DFT results

PBE run on NbRh (#51) finished: conventional cell volume = 63.80 Å³, number of atoms in the cell = 4, volume per atom = 15.95 Å³
MEAM (force field) run on Pd5Ni4 (#71) finished: conventional cell volume = 239.2 Å³, number of atoms in the cell = 18
MACE-MPA-0 (machine-learned potential) run on Sc4CP2 (#55) finished: conventional cell volume = 247.2 Å³, number of atoms in the cell = 14
PET-OMat-S (machine-learned potential) run on MgMnS2 (#8) (remark: not the ground state) finished: conventional cell volume (Z = 2) = 144.9 Å³, volume per atom = 18.11 Å³
PBE+D3(BJ) run on V2SeTe3 (P-3m1) finished: conventional cell volume = 273.0 Å³, number of formula units Z = 2
r2SCAN run on La2NiBi (#62) finished: conventional cell volume (16 atoms) = 468.2 Å³, volume per atom = 29.26 Å³
r2SCAN run on rock salt tin arsenide finished: conventional cell volume = 190.1 Å³, number of atoms in the cell = 8
r2SCAN run on NaPt3Al (#191) finished: conventional cell volume (Z = 2) = 171.1 Å³, volume per atom = 17.11 Å³